1. Cu2HgSiTeS3 (space group Cm): r2SCAN calculated direct band gap with SOC 0.53 eV
2. hexagonal BaGa(BO3)F2 (space group P63/m), B vacancy, at the chemical potential limit most favorable to the defect: r²SCAN with HSE06 band edges (remark: further charges may be stable) formation energy for EF in the middle of the band gap 4.57 eV
3. orthorhombic VPd5Au6 (space group Cmmm): r2SCAN N(EF) with SOC 0.48 per eV per atom
4. chalcopyrite copper gallium telluride, uniaxial strain ε = +0.75% along [001]: HSE06 lowest zone-center optical phonon frequency (negative if imaginary) 57.90 cm-1
5. Tl3PaNp2S6 (space group C2/m): r²SCAN+rVV10 calculated bandgap energy 0.00 eV
6. orthorhombic Y2AlSi2 (space group Immm): PET-OMat-S (machine-learned potential) (remark: without LO-TO splitting) highest optical phonon frequency at Γ 362 cm-1
7. cubic Fe3Pd (space group Fm-3m), double counting: fixed, bands: r2scan, kelvin: 600: r²SCAN+DMFT at 600 K with a fixed double counting, paramagnetic Eg (DMFT, paramagnetic) 0.0 eV, largest persistent on-site moment along one axis in the paramagnetic DMFT solution 2.48 μ_B, max. local √⟨m_z²⟩ (DMFT) 2.73 μ_B
8. monoclinic C13H13FO4 (space group P21): r²SCAN with spin–orbit coupling valence-band spin-splitting energy 0.00 meV, SOC-induced conduction-band spin splitting 0.00 meV
9. LaCeSi3 (space group Cmcm): r2SCAN D(EF) 0.53 per eV per atom
10. rhombohedral LiMn3CrO8 (space group R3m): r²SCAN+U magnetic moment at the Mn site 2.71 μ_B, magnetic moment at the Cr site 2.41 μ_B
11. monoclinic Mg2Rh3Ga2 (space group C2/m): r2SCAN magnitude of e²qQ/h at the Ga site 31.4 MHz, frequency of the uppermost Ga NQR line 16.0 MHz
12. monoclinic Hf2ZrTiN4 (space group C2/m), uniaxial strain ε = -2% along [100]: r2SCAN cell volume per atom 11.1 Å^3/atom
13. orthorhombic KFeCl3 (space group Pnma): r²SCAN+U and HSE06 static relative permittivity 6.8
14. Ba2SnAs2 (space group P4/mbm): r²SCAN+rVV10 hyperbolic window width 0.00 eV, ⟨ε2^inter⟩ (800–2500 nm) 15
15. tetragonal Ti2AgAu (space group P4mm): r2SCAN D(EF) 0.50 per eV per atom
16. orthorhombic RbKAlF5 (space group Pmmm), neutral Al vacancy, 32-atom supercell: r2SCAN total spin magnetic moment of the cell 3 μ_B, largest local spin magnetic moment μ_spin 0.612 μ_B